Calculated properties

PBEsol on HSE06 bands with spin–orbit coupling predicts that GaAlP2 (space group P3m1) has a hole mobility at 300 K (in the basal plane) of 192.3 cm²/(V s), a hole mobility at 300 K (along c) of 116.2 cm²/(V s), a hole mobility at 300 K (in the strained plane, on average) of 192.3 cm²/(V s) and a hole mobility at 300 K (normal to the strained plane) of 116.2 cm²/(V s).